DFT results

Calculations on a sheet of epsilon-InSe [P-6m2] (2 layers) with r²SCAN+D3(BJ) yield an avg. NN distance rNN of 2.645 Å, a separation of the outermost nuclei along the surface normal of 13.79 Å and an average spacing between neighboring layers of 8.461 Å.

With r²SCAN, we obtain for TiCuSn2 [P4/nmm] a mean Bader effective charge QB of Ti of 1.22 e, a mean Bader effective charge QB of Cu of -0.34 e and a mean Bader effective charge QB of Sn of -0.44 e.

With GGA-PBEsol, we obtain for B4PSb3 [R3m] a lowest Γ-point phonon frequency excluding acoustic modes (imaginary reported as negative) of 76.49 cm-1.

Calculations on CrTe2 [Pnnm] ((001)-plane biaxial strain: +0.5%) with PBEsol+DMFT (remark: not the ground state) yield a highest long-lived on-site d-electron moment in the paramagnetic (PM) phase of 2.641 μB and a maximum short-time (τ = 0) d-shell moment of 3.052 μB.

With r²SCAN, we obtain for SnGe2Si [I-42d] a high-frequency dielectric constant ε∞ of 16.2, an ε0 − ε∞ of 0.34, a refractive index n of 4.02, an optical birefringence of 0.029, a R (below Eg) of 0.362 and an electronic polarizability of 19.6 Å³ per formula unit.

Calculations on Ta2NiRh [Pmm2] (3 + 3 superlattice) with LDA yield a density of states within about 0.4 eV of the Fermi energy of 0.960 states/eV per atom.

Calculations on HfNi2Ga5 [I4/mmm] with r²SCAN yield an unscreened Drude plasma frequency ħω_p of 4.50 eV, a smallest principal value of unscreened ħω_p of 3.49 eV, an energy of the lowest-lying plasmon of 15.34 eV, a solar energy absorption of an opaque layer of 42 %, a luminous transmittance of a 10 nm thick film of 19 % and a bandwidth of hyperbolic dispersion of 0.00 eV.

Calculations on Ru4NiPdAl4 [Amm2] (under uniaxial strain of -0.5% in the [001] direction) with MACE-MPA-0 (machine-learned potential) yield an E_strained − E_unstrained of 0.143 meV/atom and a uniaxial stress (tension positive) of -0.690 GPa.